At the r²SCAN level, CuMn3Cr8S16 [R3m] shows a formation energy relative to the convex hull of 5 meV/atom, a cohesive energy of the solid of 4.22 eV atom⁻¹, a density of states at the Fermi energy of 0.24 per eV per atom, a γ_band of 16.0 mJ/(mol K²) and a ρ_calc of 3.78 g/cm³. At the r²SCAN, harmonic level, CoNi4Be8 [C2/m] shows a r²SCAN-calculated S_vib at 298 K of 203 J/(mol K), a r2SCAN frequency of the highest-lying Γ phonon before the LO-TO correction of 630 cm⁻¹, a r2SCAN most negative phonon frequency (0 if no imaginary modes) of 0 cm⁻¹, a min ω_opt(Γ) (r2SCAN, < 0 if imaginary) of 162 cm⁻¹, a centre of gravity of the r²SCAN vibrational density of states of 389 cm⁻¹ and an E_ZPE (r2SCAN) of 72.4 meV/atom. At the PBEsol+DMFT level, Mo2Ru3Co3 [Amm2] shows a Sommerfeld constant of 21.208 mJ/(mol K²). At the PBEsol+DMFT level, CoWS2Se2 [P-3m1] shows a Sommerfeld constant of 13.716 mJ/(mol K²). At the r²SCAN level, Ca6Ag5Zn [Cmmm] shows a formation energy relative to the convex hull of 36 meV/atom, a cohesive energy of the solid of 2.62 eV atom⁻¹, a density of states at the Fermi energy of 0.78 per eV per atom, a γ_band of 22.1 mJ/(mol K²) and a ρ_calc of 4.69 g/cm³. According to PBEsol+DMFT, the C49 titanium disilicide (110) surface (TiSi2) (6.8 Å film) has a Sommerfeld constant of 4.524 mJ/(mol K²). According to r²SCAN, harmonic, Ba3Sc2O5Te [P4/mmm] has a high-to-low edge ratio of the lowest-lying vibrational band gap at the r2SCAN level (1 if no gap opens) of 1.15, an E_ZPE (r2SCAN) of 45.6 meV/atom and a r²SCAN-calculated S_vib at 298 K of 315 J/(mol K). At the PBEsol+DMFT level, Ta2ZrTiN4 [Cmmm] shows a Sommerfeld constant of 7.624 mJ/(mol K²). According to r²SCAN, AcScAu2Ge2 [P-3m1] has a formation energy relative to the convex hull of 22 meV/atom, a cohesive energy of the solid of 4.54 eV atom⁻¹, a density of states at the Fermi energy of 0.25 per eV per atom, a γ_band of 3.60 mJ/(mol K²), a ρ_calc of 10.18 g/cm³ and a ΔHf (incl. SOC) of -0.865 eV atom⁻¹. At the r²SCAN level, Ca2Au2Al6Si3 [I4mm] shows a formation energy relative to the convex hull of 57 meV/atom, a cohesive energy of the solid of 4.01 eV atom⁻¹, a density of states at the Fermi energy of 0.29 per eV per atom, a γ_band of 8.8 mJ/(mol K²), a ρ_calc of 4.87 g/cm³ and a ΔHf (incl. SOC) of -0.448 eV atom⁻¹. At the r²SCAN level, NbPdPt [Pmmm] shows a formation energy relative to the convex hull of 32 meV/atom, a cohesive energy of the solid of 6.02 eV atom⁻¹, a density of states at the Fermi energy of 0.58 per eV per atom, a γ_band of 4.14 mJ/(mol K²), a ρ_calc of 13.91 g/cm³ and a ΔHf (incl. SOC) of -0.609 eV atom⁻¹. According to r²SCAN, Sn2O(SO4) [P-421c] has a S_vib at 50 K of 27.2 J/(mol K), a S_vib at 100 K of 71.2 J/(mol K), a S_vib at 200 K of 140.8 J/(mol K), a S_vib at 298 K of 194.4 J/(mol K), a S_vib at 600 K of 308.0 J/(mol K) and a S_vib at 1000 K of 402.4 J/(mol K). At the r²SCAN level, Ca2GaN [Cmcm] shows a formation energy relative to the convex hull of 56 meV/atom, a cohesive energy of the solid of 3.72 eV atom⁻¹, a density of states at the Fermi energy of 0.31 per eV per atom, a γ_band of 2.88 mJ/(mol K²) and a ρ_calc of 3.35 g/cm³. According to PBEsol+DMFT, Pt3Ni5 [Cmmm] has a Sommerfeld constant of 73.688 mJ/(mol K²). According to r²SCAN, LiDySe2 [R-3m] has a S_vib at 50 K of 17.6 J/(mol K), a S_vib at 100 K of 55.2 J/(mol K), a S_vib at 200 K of 112.8 J/(mol K), a S_vib at 298 K of 150.4 J/(mol K), a S_vib at 600 K of 218.4 J/(mol K) and a S_vib at 1000 K of 269.2 J/(mol K). At the r²SCAN+U level, KUO3 [Pm-3m] shows a S_vib at 50 K of 11.5 J/(mol K), a S_vib at 100 K of 42.0 J/(mol K), a S_vib at 200 K of 97.5 J/(mol K), a S_vib at 298 K of 138.5 J/(mol K), a S_vib at 600 K of 219.0 J/(mol K) and a S_vib at 1000 K of 281.0 J/(mol K). According to r²SCAN, AuGeTe [P3m1] has a formation energy relative to the convex hull of 113 meV/atom, a cohesive energy of the solid of 3.15 eV atom⁻¹, a density of states at the Fermi energy of 0.38 per eV per atom, a γ_band of 2.73 mJ/(mol K²), a ρ_calc of 9.67 g/cm³ and a ΔHf (incl. SOC) of 0.041 eV atom⁻¹. According to r²SCAN, YSc2Mg3 [P4/mmm] has a formation energy relative to the convex hull of 10 meV/atom, a cohesive energy of the solid of 2.94 eV atom⁻¹, a density of states at the Fermi energy of 1.01 per eV per atom, a γ_band of 14.22 mJ/(mol K²) and a ρ_calc of 2.81 g/cm³. According to r²SCAN+rVV10, Cs3PtP2 [C2/c] has a formation energy relative to the convex hull of 40 meV/atom, a cohesive energy of the solid of 3.15 eV atom⁻¹, a density of states at the Fermi energy of 0.13 per eV per atom, a γ_band of 1.80 mJ/(mol K²), a ρ_calc of 5.36 g/cm³ and a ΔHf (incl. SOC) of -0.549 eV atom⁻¹. At the r²SCAN level, ZnTi(BO3)2 [P2_1/c] shows a constant-volume heat capacity at 50 K of 16 J/(mol K), a constant-volume heat capacity at 100 K of 55 J/(mol K), a constant-volume heat capacity at 200 K of 118 J/(mol K), a constant-volume heat capacity at 298 K of 157 J/(mol K), a constant-volume heat capacity at 600 K of 212 J/(mol K) and a constant-volume heat capacity at 1000 K of 233 J/(mol K). According to r²SCAN, CeEuN2 [R-3m] has a formation energy relative to the convex hull of 0.0 meV/atom, a cohesive energy of the solid of 5.45 eV atom⁻¹, a density of states at the Fermi energy of 0.76 per eV per atom, a γ_band of 7.20 mJ/(mol K²) and a ρ_calc of 8.12 g/cm³. According to PBEsol, InAl3As4 [Pm] has a lowest zone-center optical phonon frequency (negative if imaginary) of 44.45 cm⁻¹, a mean linear thermal expansivity at 300 K of 4.292 ppm/K, a heat-capacity-weighted average of the mode Grüneisen parameters at 300 K of 0.561, a heat capacity Cp at 300 K of 180.88 J/(mol K) and a S(298.15 K) of 243.04 J/(mol K). According to r²SCAN, Ti2Pd3 [Cmcm] has a specific heat capacity at 300 K of 0.299 J/g·K and a molar electronic heat capacity Ce of 2.5 J/(mol K). According to r²SCAN+rVV10, Sr2BiGaSe5 [Cmc2_1] has a constant-volume heat capacity at 50 K of 99.0 J/(mol K), a constant-volume heat capacity at 100 K of 171.0 J/(mol K), a constant-volume heat capacity at 200 K of 207.9 J/(mol K), a constant-volume heat capacity at 298 K of 216.9 J/(mol K), a constant-volume heat capacity at 600 K of 222.3 J/(mol K) and a constant-volume heat capacity at 1000 K of 224.1 J/(mol K).